First-principles data

r2SCAN gives Au8Zn3Al2 (space group Cmmm, No. 65) an average volume per atom of 17.2 A^3/atom.
r2SCAN predicts that Sc2MgIn5 (space group Pbam, No. 55) has an average volume per atom of 22.1 A^3/atom.
HSE06 gives RbTlS (space group P3m1, No. 156) an average volume per atom of 35.2 A^3/atom.
r2SCAN predicts that U4Os7Ge6 (space group Im-3m, No. 229) has an average volume per atom of 17.1 A^3/atom.
r2SCAN predicts that CsTlCu2Cl4 (space group I222, No. 23) has an average volume per atom of 30.7 A^3/atom.
r2SCAN gives Ru2Zn6Ge (space group C2/m, No. 12) an average volume per atom of 13.8 A^3/atom.
LDA gives TaNbS4 (space group R3m) (2 + 2 superlattice) an average volume per atom of 17.8 A^3/atom.
PET-OMat-S (machine-learned potential) gives MoWAl10 (space group P321, No. 150) (superlattice, 2/2 stacking) an average volume per atom of 15.4 A^3/atom.